Computed values

| compound | space group | case | method | result |
|---|---|---|---|---|
| CaTiTa$_{3}$V$_{2}$Co$_{2}$Ru$_{4}$Sb$_{7}$ | R3m | temperature: 300 | Boltzmann equation in r²SCAN | κ$_{l}$,avg (300 K, phonon BTE, r2SCAN) 6.88 W/(m K); smallest principal value of the lattice thermal conductivity tensor at 300 K calculated with the r²SCAN functional 2.78 W/(m K); lattice thermal conductivity anisotropy κ$_{max}$/κ$_{min}$ at 300 K (r2SCAN) 3.2; mean phonon Γ/ω (r2SCAN, 300 K) 0.6 %; fractional contribution of intermode tunnelling to κ$_{ph}$ at T = 300 K from the phonon Boltzmann equation in r2SCAN 2.59 % |
| Ag$_{2}$MgAl$_{2}$Se$_{5}$ | P2$_{1}$ | temperature: 300 | Boltzmann equation in r²SCAN+rVV10 | κ$_{l}$,avg (300 K, phonon BTE, r2SCAN) 0.44 W/(m K); lattice contribution to the thermal conductivity along the least conducting axis at 300 K, calculated by solving the BTE with the r²SCAN functional 0.37 W/(m K); κ$_{L}$ anisotropy (max/min) at 300 K from the r²SCAN phonon BTE 1.32; mean phonon Γ/ω (r2SCAN+vdW, 300 K) 4.9 %; relative coherence contribution to the lattice thermal conductivity at 300 K (dispersion-corrected r2SCAN) 47 % |
| NaCdSb | Pnma | temperature: 300 | Boltzmann equation in r²SCAN | κ$_{l}$,avg (300 K, phonon BTE, r2SCAN) 0.94 W/(m K); lattice contribution to the thermal conductivity along the least conducting axis at 300 K, calculated by solving the BTE with the r²SCAN functional 0.65 W/(m K); κ$_{L}$ anisotropy (max/min) at 300 K from the r²SCAN phonon BTE 1.80; mean relative phonon linewidth at 300 K (BTE, r2SCAN) 5.00 %; fractional contribution of intermode tunnelling to κ$_{ph}$ at T = 300 K from the phonon Boltzmann equation in r2SCAN 15.25 % |
| Y$_{2}$W$_{3}$O$_{12}$ | P$\bar{1}$ | temperature: 300 | Boltzmann equation in r²SCAN | κ$_{l}$,avg (300 K, phonon BTE, r2SCAN) 1.45 W/(m K); lattice contribution to the thermal conductivity along the least conducting axis at 300 K, calculated by solving the BTE with the r²SCAN functional 1.24 W/(m K); κ$_{L}$ anisotropy (max/min) at 300 K from the r²SCAN phonon BTE 1.30; mean phonon Γ/ω (r2SCAN, 300 K) 3.7 %; fractional contribution of intermode tunnelling to κ$_{ph}$ at T = 300 K from the phonon Boltzmann equation in r2SCAN 34.54 % |